Simulation summary

Cl4FRb2V (space group P4/mmm, #123); r2SCAN+U+rVV10; quadrupole coupling size (V): 10.3 MHz; highest NQR line (V): 2.16 MHz; field gradient Vzz (Cl): 8.39 ×10²¹ V/m²; field gradient's asymmetry (Cl): 0.13; quadrupole coupling size (Cl): 16.6 MHz; highest NQR line (Cl): 8.31 MHz
WMnFeZn (space group F-43m), on the lattice of WMnFeAl; r²SCAN; calculated band gap: 0.00 eV
C7H5N3O2 (space group P-1, #2); r2SCAN+rVV10; elastic constant (C24): 2.0 GPa; elastic constant (C25): 1.4 GPa; elastic constant (C26): 3.7 GPa; elastic constant (C34): 17.2 GPa; elastic constant (C35): 8.3 GPa; elastic constant (C36): 9.5 GPa
MnPd2 (space group Immm, #71), compare: structure; LDA against the same structure relaxed again; energy in LDA above the lower structure in its try's report: 26 meV per atom
AgAu6Zr (space group C2/m, #12); r²SCAN; reflectance (450 nm): 54 %; reflectance (550 nm): 52 %; reflectance (633 nm): 53 %; reflectance (650 nm): 53 %
Tl3GaCr2Te6 (space group C2/m); r2SCAN+rVV10; volume: 28.3 Å³ per atom
amorphous Hf2Si2O5N2, Sn on Si's site, mean over sites; HSE (remark: this method failed its lab check in oxides; a learned potential made the glass); transition level above valence band (0/-1): 3.21 eV; transition level below conduction band (0/-1): 1.17 eV; transition level above valence band (-1/-2): 2.17 eV; transition level below conduction band (-1/-2): 2.21 eV; transition level above valence band (0/-2): 2.69 eV; transition level below conduction band (0/-2): 1.69 eV
C4F2LiN4P (space group Pbcm, #57); HSE; calculated least direct gap: 7.42 eV; calculated band gap with spin-orbit coupling: 7.42 eV
pyrophyllite dehydroxylate (Al2O11Si4), Al self-interstitial (Al_i), Δμ at the growth limit of lowest defect ΔH_f; r2SCAN+rVV10 with HSE06 band edges; formation energy with Fermi level at valence band top (charge +3): -2.39 eV; formation energy with Fermi level at valence band top (charge +2): -0.80 eV; formation energy with Fermi level at valence band top (charge +1): 1.13 eV; formation energy with Fermi level at valence band top (charge 0): 6.12 eV; formation energy with Fermi level at valence band top (charge -1): 11.52 eV
BaSrAuGe3 (space group Fmmm); r²SCAN; states at the Fermi level per eV per atom of its element (Ba 5d): 0.28; states at the Fermi level per eV per atom of its element (Sr 4d): 0.14; states at the Fermi level per eV per atom of its element (Au 5d): 0.024; states at the Fermi level per eV per atom of its element (Ge 4s): 0.009; states at the Fermi level per eV per atom of its element (Ge 4p): 0.15
As2Co5Ga2 (0001) (space group R-3m, #166), slab: large; r²SCAN; adsorption energy of COOH by r2SCAN: -0.03 eV; adsorption energy of HCOO by r2SCAN: -0.02 eV; adsorption energy of COOH less that of HCOO by r2SCAN: 0 eV
MoN2Zn (space group P63mc, #186), spin-unpolarized; r²SCAN; density: 7.52 g/cm³; cohesive energy: 4.59 eV/atom